We ran r2SCAN+rVV10 on C6H10N8O8Zn3 [P2_1/c] and found that its shortest O–H bond length is 0.97 Å, its shortest C–H bond length is 1.10 Å, its shortest C–O bond length is 1.25 Å, its distance between nearest nitrogen atoms is 1.29 Å, its shortest C–N bond length is 1.33 Å and its shortest Zn–O bond length is 1.91 Å.